DFT results

According to GW (G₀W₀@r2SCAN), 2H delafossite cuprous ferrite has a Z_VBM of 0.65 and a quasiparticle renormalization factor Z at the CBM of 0.60. At the GW (G₀W₀@r2SCAN) level, Lu3ScO6 (R-3) shows a Z_VBM of 0.78 and a quasiparticle renormalization factor Z at the CBM of 0.84.